1. Sr$_{2}$Ca$_{4}$GeO$_{8}$ (space group I4/mmm, tetragonal): vdW-DF3-opt2 volume of the unit cell 447.8 Å³, number of atoms in the cell 30
2. ordered Cd$_{0.6}$Hg$_{0.2}$Zn$_{0.2}$S (space group Cm, monoclinic): MACE-MPA-0 (machine-learned potential) conventional cell volume 502.4 Å³, number of atoms in the cell 20
3. Ba$_{2}$AlO$_{4}$ (space group I4/mmm, tetragonal): r²SCAN+D4 volume of the unit cell 203.1 Å³, number of formula units Z 2
4. LiAgO2 (space group Pmna): PBEsol unit-cell volume (8 atoms) 91.46 Å³
5. CaTe$_{2}$ (space group Pa$\bar{3}$, cubic): r²SCAN+rVV10 volume of the conventional unit cell 425.6 Å³, number of formula units Z 4, volume per atom 35.47 Å³
6. CsLu$_{7}$Se$_{11}$ (space group Cmce, orthorhombic): AM05 unit cell volume 4277 Å³, number of atoms in the cell 152
7. Be3HgS4 (space group P-43m): PBE0 unit cell volume 135.2 Å³, number of atoms in the cell 8
8. Y6O8(O2) (space group C2/m): r²SCAN conventional cell volume 432.0 Å³, number of atoms in the cell 32
9. Ruddlesden–Popper Sr$_{3}$Ti$_{2}$O$_{7}$ (space group I4/mmm, tetragonal): r²SCAN conventional cell volume 309.8 Å³, number of atoms in the cell 24
10. SrNbB$_{4}$ (space group P6/mmm, hexagonal): PBE volume of the conventional unit cell 67.26 Å³, number of formula units Z 1, volume per atom 11.21 Å³
11. Rb$_{2}$InTiCl$_{6}$ (space group P2$_{1}$/c, monoclinic): r²SCAN+U+rVV10 volume of the conventional unit cell (Z = 2) 591.8 Å³
12. Ir2Co4AlGa5 (space group I4/mmm): PBEsol unit cell volume 293.2 Å³, number of formula units Z 2
13. Ga$_{2}$AlPAs$_{2}$ (space group Cm, monoclinic): PBEsol cell volume (12 atoms) 262.7 Å³
14. ordered SrSe$_{0.8}$Te$_{0.2}$ (space group I4/m, tetragonal): MACE-MPA-0 (machine-learned potential) volume of the unit cell 650.9 Å³, number of atoms in the cell 20
15. NiTa2S6 (space group C2/m): r²SCAN+D3(BJ) volume of the conventional unit cell (18 atoms) 339.9 Å³, volume per atom 18.88 Å³
16. Hg2C (space group Pn-3m): r²SCAN+rVV10 unit cell volume 117.5 Å³, number of formula units Z 2